formula	symmetry	method	result
ruthenium silicide (Ru₇Si₈)	P1	r2SCAN meta-GGA	unit cell volume 201.3 Å³; number of atoms in the cell 15
NaCaSb	F-43m	PET-MAD-S 1.6 (machine-learned potential)	unit-cell volume 395.8 Å³; number of formula units Z 4
HfPbSiGeO8	Imm2	SevenNet-0 (machine-learned potential)	unit cell volume (24 atoms) 266.0 Å³
cubic Ca2Sn	Fm-3m	PET-OMat-S (machine-learned potential)	cell volume V (12 atoms) 433.6 Å³
alpha-ditantalum carbide	P3̄m1	HISS	unit cell volume (3 atoms) 40.86 Å³; volume per atom 13.62 Å³
yttrium gallium selenide (Y₂Ga₂Se)	C2/m	r2SCAN meta-GGA	cell volume (Z = 2) 223.2 Å³
AgGaSeTe	I2₁2₁2₁	PET-OMat-S (machine-learned potential)	unit cell volume (Z = 4) 459.2 Å³; volume per atom 28.70 Å³
silver germanide (Ag₃Ge)	P6̄m2	MACE-MPA-0 (machine-learned potential)	conventional cell volume 72.61 Å³; number of atoms in the cell 4